DFT results

## BaSrCu<sub>3</sub>CmO<sub>7</sub> in Pmm2
r²SCAN+U results
Fermi-level density of states g(E<sub>F</sub>) in the presence of SOC: 0.23 per eV per atom

## rubidium niobium sulfide (Rb<sub>3</sub>NbS<sub>4</sub>) in Pnma
r²SCAN+rVV10 and r²SCAN results
electron Fröhlich parameter α<sub>e</sub>: 6.78
dimensionless Fröhlich hole–phonon coupling constant: 6.45
⟨ħω_LO⟩: 18 meV

## γ-ammonium hexafluorosilicate
r²SCAN+rVV10 results
E_above_hull: 0.0 meV/atom
E<sub>coh</sub> per atom: 4.03 eV atom⁻¹
crystallographic density D<sub>x</sub>: 2.28 g/cc
experiment: (NH4)2SiF6 (α, cubic, Fm-3m): density 2.011 g/cm³

## barium platinum arsenide (BaPt<sub>4</sub>As<sub>6</sub>) in C2/c
r²SCAN+SOC results
remark: The undoped crystal's own electrons and holes change the coefficient by 10 μV/K or more up to 10¹⁸ per cm³ at 600 K and up to 10¹⁹ at 900 K, and the second set's often at heavier doping and lower temperature too. Those values, of which some even have their sign reversed, hang on the gap, and on giving electrons and holes the same relaxation time. r2SCAN usually makes a gap too narrow. HSE06 gives these bands a gap of 0.64 eV
carrier concentration n = p in the undoped material at 300 K: 2.6e+15 per cm³
carrier concentration n = p in the undoped material at 600 K: 6.5e+17 per cm³
carrier concentration n = p in the undoped material at 900 K: 6.2e+18 per cm³

## CaGeSeO<sub>6</sub> in P312
r2SCAN results
E_above_hull: 84 meV/atom
E<sub>coh</sub> per atom: 4.57 eV atom⁻¹
crystallographic density D<sub>x</sub>: 4.58 g/cc

## LiZnP<sub>3</sub>O<sub>9</sub> in P2<sub>1</sub>2<sub>1</sub>2<sub>1</sub>
r2SCAN results
mean Bader effective charge Q<sub>B</sub> of Li: 0.92 e
mean Bader effective charge Q<sub>B</sub> of Zn: 1.49 e
mean Bader effective charge Q<sub>B</sub> of P: 3.88 e
mean Bader effective charge Q<sub>B</sub> of O: -1.56 e

## C<sub>10</sub>H<sub>8</sub>CdN<sub>6</sub>Se<sub>2</sub> in P2<sub>1</sub>/c
r²SCAN+rVV10 results
E_above_hull: 276 meV/atom
E<sub>coh</sub> per atom: 4.80 eV atom⁻¹
crystallographic density D<sub>x</sub>: 2.40 g/cc

## niobium diarsenide (NbAs<sub>2</sub>) in C2/m, (100) plane strained biaxially by -3%
PET-OMat-S (machine-learned potential) results
lowest zone-center optical phonon frequency (negative if imaginary): 106.8 cm-1